Calculations on Ba4SrAu2S4O4 (Immm) with DFT (PBEsol) yield a unit-cell volume (30 atoms) of 663.6 Å³.
With DFT (PBEsol), we obtain for orthorhombic Co4Al3Ge (Pmmm, orthorhombic) a unit-cell volume (8 atoms) of 90.86 Å³.